Simulation summary

Within r2SCAN, ordered InP0.5Sb0.5 (C2/m) is found to have a near-Fermi-level density of states (DOS, window half-width ≈ 0.4 eV) of 0.425 states/eV per atom and a highest phonon frequency at q = 0 for the cell used in the calculation of 230.9 cm⁻¹. RbNdS2(0001) [R-3m] with a GeS(100) [Pnma] overlayer was studied in r²SCAN+rVV10, where its interface separation energy equals 0.24 J m-2, its minimum interfacial distance equals 3.49 angstrom and its interface dipole potential step ΔV equals 1.60 eV. AlTi4N3 MAX phase was studied in r2SCAN, where its mean Al on-site force constant equals 111 N/m, its mean Ti on-site force constant equals 258 N/m and its mean N on-site force constant equals 262 N/m. NbVIr2Sn2 (Pm) was studied in r2SCAN, where its occupation n_4d per Nb atom equals 4.1, its normalized first moment of the occupied Nb 4d projected density of states about the VBM equals -2.25 eV, its occupation n_3d per V atom equals 3.8, its normalized first moment of the occupied V 3d projected density of states about the VBM equals -1.43 eV, its occupation n_5d per Ir atom equals 8.0 and its normalized first moment of the occupied Ir 5d projected density of states about the VBM equals -3.04 eV. LaNi2In2 (C2/m) was studied in r2SCAN, where its shear modulus of elasticity equals 31.9 GPa, its Young's modulus E equals 84.9 GPa, its Poisson's ratio equals 0.33, its density equals 7.86 g/cm^3, its modulus of hydrostatic compression equals 82.6 GPa and its Ranganathan–Ostoja-Starzewski anisotropy index equals 0.72. B4N2PAs (R3m) was studied in LDA, where its calculated electronic band gap equals 0.00 eV. Within SOGGA11, MgPtPd2 (P4/mmm) is found to have a formation energy of -0.51 eV/atom. Ge2Sb2Te5(0001) [P-3m1] on top of CaGe2O5(10-1) [P-1] was studied in r²SCAN+rVV10 with HSE06 band edges, where its valence-band offset (Ge2Sb2Te5 minus CaGe2O5) equals 2.91 eV and its conduction-band offset (Ge2Sb2Te5 minus CaGe2O5) equals -1.43 eV. Within r2SCAN, Ni2AuAl3 (P4/mmm) is found to have a 3d-projected local density of states at the Fermi level per eV per nickel atom of 0.36, a 5d-projected local density of states at the Fermi level per eV per gold atom of 0.066 and a 3p-projected local density of states at the Fermi level per eV per aluminum atom of 0.22. La2Ni3Ga5 (Ibam) was studied in r2SCAN, where its saturation magnetization equals 0.018 T and its Fermi-level spin polarization equals -5 %. The F_O defect in β-ZnC2O4 (crystallographic site 4e, x/a = 0.2, y/b = 0.2, z/c = 0.82) was studied in r²SCAN with HSE06 band edges (remark: further charges may be stable), where its unpaired electron count at charge +1 equals 0.00, its unpaired electron count at charge 0 equals 1 and its unpaired electron count at charge -1 equals 0.00. Y3O3Se (R-3) was studied in HSE06, where its calculated electronic band gap equals 1.06 eV. Within r²SCAN+rVV10, Nb2PdSe6 (C2/m) is found to have an imaginary part of the dielectric constant due to interband transitions at 3 eV of 11 and an imaginary part of the dielectric constant due to interband transitions at 5 eV of 9.9. Zr2NiSi (P21/m) was studied in r2SCAN, where its shear modulus of elasticity equals 67 GPa and its Young's modulus E equals 173 GPa. Tl2Ba21F48 (Cmmm) was studied in HSE06, where its calculated electronic band gap equals 5.29 eV. Within r²SCAN+rVV10, Li3Cr2UTe6 (C2/m) is found to have a DOS at the Fermi level (SOC included) of 0.12 per eV per atom. The neutral Vac_Zr defect in Sr7Zr(BO3)6 (R-3) (in the zirconium-rich limit) was studied in r2SCAN, where its ΔE_f without atomic relaxation equals 16.94 eV and its change in total magnetic moment equals 4 μ_B. Within HSE06, olivine-type NaLuSiO4 is found to have a calculated minimum vertical gap between the valence and conduction bands of 6.20 eV and a calculated band gap with SOC of 6.04 eV. Within PBEsol, KNaZn2P2 (P-3m1) is found to have a lowest optical phonon frequency at Γ (imaginary shown as negative) of 62.51 cm⁻¹. Within r²SCAN+rVV10, HfH2(101) [I4/mmm] with a ScSe(100) [Fm-3m] overlayer is found to have an interface separation energy of 1.11 J m-2, a minimum interfacial distance of 2.25 angstrom and a V_CPD of -0.74 eV. Within r2SCAN, CuAuSe3S (P21/m) is found to have an occupation n_3d per Cu atom of 9.7, a normalized first moment of the occupied Cu 3d projected density of states about the VBM of -2.24 eV, an occupation n_5d per Au atom of 9.2, a normalized first moment of the occupied Au 5d projected density of states about the VBM of -4.92 eV, an occupation n_4p per Se atom of 4.2 and a normalized first moment of the occupied Se 4p projected density of states about the VBM of -3.86 eV. Within r²SCAN-L, Mo3Rh2Cu3 (R32) is found to have a calculated electronic band gap of 0.00 eV. Within r²SCAN+U+rVV10, NaAgMnBr4 (Imma) is found to have an AFM–PM transition temperature T_N of 1.3 K, a mean-field critical temperature of 3.3 K, a paramagnetic Curie temperature θ_p of -10 K and a spin wave (SW) bandwidth W_SW of 0.60 meV. GeO2 (C2221) was studied in r2SCAN, where its rate of change of the band gap with pressure equals 53.4 meV/GPa, its calculated bandgap volume deformation potential α_V equals -1.20 eV, its calculated dE_g^dir/d ln V equals -0.79 eV and its modulus of hydrostatic compression equals 22.5 GPa. When GeO2 (rutile structure, P42/mnm) is measured, the bulk modulus is 257.6 GPa (298 K, adiabatic).